First-principles data

We ran r²SCAN+rVV10, with faces that a learned potential relaxed and DFT didn't on cubic Mg3HgTe4 (P-43m, no. 215) and found that its E_form of a 5 nm particle from MLFF-relaxed slabs not re-relaxed in DFT is -0.687 eV per atom.
We ran r²SCAN, with faces that a learned potential relaxed and DFT didn't on GeO2 (I4/m) and found that its E_form of a 5 nm particle from MLFF-relaxed slabs not re-relaxed in DFT is -1.675 eV per atom.